Computed values

SrIn2Ge (P2_1/m) / r2SCAN / zz component of the Sr electric-field-gradient tensor in its principal axis system 2.15 ×10²¹ V/m² / ηQ(Sr) 0.06 / abs(CQ) for Sr 15.9 MHz / highest pure quadrupole resonance frequency of strontium 2.64 MHz / zz component of the Ge electric-field-gradient tensor in its principal axis system -2.19 ×10²¹ V/m² / ηQ(Ge) 0.99
Na2MgSnBr6 (R3) / HSE06 / calculated bandgap 3.88 eV